crystal & space group & case & method & result & measured \\
\hline
Al8HfY3 & R3m & - & r²SCAN & Im ε_inter at ħω = 3 eV 16; Im ε_inter at ħω = 5 eV 8.0 & - \\
Y3RhPt2InGe2 & Amm2 & - & r²SCAN & Ge 4p partial density of states at the Fermi level per eV per Ge atom 0.36 & - \\
MoPt & Pmma & Mo 3d core electrons, reference: molybdenum, in space group 229 & r²SCAN & BE relative to E_F 227.86 eV; XPS binding energy shift -0.04 eV; core-level shift in the initial-state approximation 0.17 eV; final-state contribution to the core-level shift -0.20 eV & - \\
Cs5Pb2S4 & C2/m & - & r²SCAN+rVV10 & colour parameter L* 49; CIELAB a* 1; CIELAB yellow-blue coordinate b* 0.00; chroma C* 1 & - \\
orthorhombic germanium selenide (100)/orthorhombic InSbS3(001) stack & - & - & r²SCAN+rVV10 & W_sep 0.264 J/m²; closest atomic contact across the interface 3.36 Å; dipole-induced potential shift at the interface 0.0782 eV & - \\
FeO4Rh & Cmmm & - & r²SCAN & ρ_calc 6.22 g/cm3; E_coh 4.71 eV/atom & - \\
B2FeRh5Ti2 & P4/mbm & - & r²SCAN & V_zz(B) -0.38 ×10²¹ V/m²; B-site field-gradient asymmetry parameter 0.63; unsigned quadrupole coupling constant (QCC) of B 0.371 MHz; highest ν_NQR(B) 0.198 MHz & - \\
Cu2InTm2 & P4/mbm & - & r²SCAN & ħω_p 4.1 eV; v_F,rms 0.40 ×10⁶ m/s; D(E_F) including both spins 0.82 per eV per atom; λ 0.56; transport electron-phonon coupling constant 0.62; phonon energy at 50% of the integrated transport EPC strength λ_tr 11 meV & - \\
I-42d CuAlS2(110) on F-43m BN(110) & - & - & r²SCAN+rVV10 with HSE06 band edges & barrier height for holes going from CuAlS2 to BN 1.40 eV; barrier height for electrons going from BN to CuAlS2 -1.25 eV & - \\
PtScSi3 & Cmmm & - & r²SCAN & average volume per atom 16.9 Å^3/atom & - \\
strontium oxide & P6_3/mmc & -1% biaxial strain in the (11-20) plane & HSE06 & theoretical E_g^dir 4.568 eV; median photon energy hν for optical transitions 10.64 eV; E(ε) − E(0) 1.894 meV atom⁻¹; average in-plane stress (σ_xx + σ_yy)/2 (tensile > 0) -2.051 GPa & unstrained SrO (phase not stated): smallest direct gap = 5.79 eV (2 K, at X) \\
Mo2NbSe2Te4 & P3m1 & -4.5% biaxial strain in the (0001) plane & LDA & density of states N(E) averaged over approximately E_F ± 0.2 eV 0.391 states/eV per atom & - \\